DFT results

Within DFT (r2SCAN), a dilute In solute in Mo2C [P-31m] is found to have a solution energy of In of 2.30 eV, a ΔH_sol(In) at saturation of 2.37 eV and a misfit volume of In of 5.0 Å³.
tetragonal AuBaGa2Ni [P4/nmm] was studied in DFT (r2SCAN), where its Vzz(Ba) equals -0.95 ×10²¹ V/m², its quadrupole asymmetry parameter for barium equals 0.00, its abs(CQ) for Ba equals 5.43 MHz, its Ba NQR frequency ν_NQR (highest line) equals 2.71 MHz, its Vzz(Ni) equals 1.63 ×10²¹ V/m² and its quadrupole asymmetry parameter for nickel equals 0.00.
Within DFT (PBEsol), orthorhombic FePd3Pt5 [Imm2] (alternating spin-up and spin-down (001) planes) is found to have a net magnetic moment μ of 0.0 μB/atom.
tetragonal BaIn4 [I4/mmm] was studied in DFT (r2SCAN), where its electronic density of states at the Fermi level N(EF) equals 0.19 per eV per atom.
amorphous Hf58Ge30Si12 oxide was studied in r2SCAN+rVV10 (remark: a learned potential made the glass; this method failed its lab check; its conductivities tend to be low), where its Allen–Feldman (AF) thermal conductivity at T = 300 K equals 0.649 W/m·K and its thermal diffusivity α at 300 K equals 0.287 mm²/s.
hexagonal ordered Ba0.5Sr0.5Ni2Sn [P-6m2] was studied in DFT (r2SCAN), where its interband part of Im ε(ω) at a photon energy of 3 eV equals 5.8 and its interband part of Im ε(ω) at a photon energy of 5 eV equals 4.3.
monoclinic Ba5Co5FO13 [Cc] was studied in r2SCAN+U, where its distance to the convex hull equals 13 meV atom⁻¹ and its density equals 5.85 g cm⁻³.
Within DFT (r2SCAN), orthorhombic Ir2Te2Y7 [Imm2] is found to have a volume-normalized absorption cross section of a small nanosphere in water (400–700 nm) of 17 μm²/μm³ and a volume-normalized absorption cross section of a small nanosphere in water (700–1350 nm) of 6.9 μm²/μm³.
Within DFT (r2SCAN), AlReO4 [C2/m] is found to have a modulus of rigidity (G) of 146 GPa and an E-modulus of 369 GPa.
Within DFT (r2SCAN), La2NiCuCd4 [Amm2] is found to have an unscreened free-electron (Drude) plasma energy of 3.06 eV, an unscreened plasma energy (minimum over polarisation directions) of 1.83 eV, an energy of the lowest-lying plasmon of 12.02 eV, a solar-weighted absorptance of an optically thick sample of 41 %, a visible light transmittance of a 10 nm film of 18 % and a width of the hyperbolic frequency range of 0.00 eV.
ZnNiMnF6 [P-31c] was studied in hybrid DFT (HSE06), where its calculated electronic band gap equals 4.7 eV.
a (20-1)-oriented monoclinic ordered CuInSe1.5S0.5 surface [C2] was studied in r2SCAN+rVV10, where its surface energy per unit area equals 0.6 J/m².
monoclinic CCoLiO7P [P2_1] was studied in r2SCAN+U, where its number of 3d electrons per cobalt atom in filled states equals 6.9, its mean energy of the filled cobalt 3d states measured from the valence band edge equals -3.47 eV, its number of 2p electrons per carbon atom in filled states equals 1.4, its mean energy of the filled carbon 2p states measured from the valence band edge equals -5.56 eV, its number of 3p electrons per phosphorus atom in filled states equals 1.0 and its mean energy of the filled phosphorus 3p states measured from the valence band edge equals -5.18 eV.
Within hybrid DFT (HSE06), interstitial O in rhombohedral BaTiO3 [R3m] is found to have a ZPL (e⁻ capture at q = +1) of 3.29 eV, a dFC (electron capture, initial charge state +1) of 1.19 eV, a mean phonon energy ħω for electron capture at q = +1 of 105 meV, a Huang–Rhys factor (lower bound) for electron capture in the +1 charge state of 11.3, a classical CC-diagram barrier to nonradiative electron trapping by a defect of charge +1 of 0.93 eV and a luminescence peak if a centre of charge +1 captures an electron radiatively of 2.10 eV.
Within r2SCAN+rVV10, triclinic GaInSTe3Zn [P1] is found to have an effective mass of holes at an angle of 7° to [11−1] of 0.27 m_e, a hole effective mass at 22° from the normal to the bc plane of 0.76 m_e and an effective mass of holes at an angle of 24° to [011] of 2.8 m_e.
tetragonal BiMgY2 [P4/mmm] was studied in r2SCAN+rVV10, where its mean interband ε″ (800–2500 nm) equals 17.
orthorhombic Ga3MgRh4 [Pmmm] was studied in DFT (r2SCAN), where its unscreened free-electron (Drude) plasma energy equals 4.56 eV, its unscreened plasma energy (minimum over polarisation directions) equals 4.39 eV, its energy of the lowest-lying plasmon equals 19.28 eV, its solar-weighted absorptance of an optically thick sample equals 46 %, its visible light transmittance of a 10 nm film equals 25 % and its width of the hyperbolic frequency range equals 0.00 eV.
A P atom occupying a S lattice site (site 6 of 8) in trigonal HfS8SnTi2 [P3m1] (1 out of 24) was studied in SCAN+rVV10 (remark: doubtful: it includes the strain energy of another functional's geometry), where its energy of substitution equals 2.4 eV.
Within HISS, neutral Co on the Al site in cubic AlCo2Si [Fm-3m] (supercell of 32 atoms) is found to have a density of states within about 0.4 eV of the Fermi energy of 0.219 states/eV per atom, a spin polarization around the Fermi energy of 21.93 %, a net spin magnetic moment per cell of 13.56 Bohr magnetons and a largest on-site spin moment of 1.972 Bohr magnetons.
La2CrAl3 [P63/mmc] was studied in r2SCAN with spin–orbit coupling, where its orbital moment per Cr atom (M ∥ c) equals -0.036 Bohr magnetons, its orbital magnetic moment of lanthanum with spins along the a axis equals -0.002 Bohr magnetons and its orbital magnetic moment of chromium with spins along the a axis equals -0.025 Bohr magnetons.
Within r2SCAN with HSE06 band edges, a S atom occupying a F lattice site in orthorhombic Al2Ba3F12 [Pnnm] (Wyckoff position 4g (0.04, 0.86, 0)) (remark: further charges may be stable) is found to have a PL band width W(300 K) for hole capture by the -1 state of 0.65 eV.
Within DFT (r2SCAN), tantalum disilicide on silicon (110), with S segregated at the interface is found to have an interface energy of 1.31 J/m².
the Cu2SnTe3 (010) [Imm2]/gadolinium aluminate (001) [Pnma] contact was studied in r2SCAN+rVV10 with HSE06 band edges (remark: this method failed a lab check: a barrier's change between two metals on one substrate; 4f levels left out), where its n-type SBH equals 3.46 eV and its p-type SBH equals 3.38 eV.
Within DFT (r2SCAN), orthorhombic CuS4SbSn [Imma] (absolute temperature 300 K) (remark: metallic, and in good metals electrons carry most of the heat; the lattice part leaves out scattering by electrons, so may be too high) is found to have a κ_lat of 2.0 W/m·K, a κL (isotopically pure) of 2.0 W/m·K, a κ_lat (grain size 100 nm) of 1.4 W/m·K, a lattice heat diffusivity of 1.2 mm²/s, a volumetric specific heat at constant volume of 1.77 MJ/(m³ K) and a heat-capacity-weighted relative anharmonic linewidth (% of phonon frequency) of 5.0.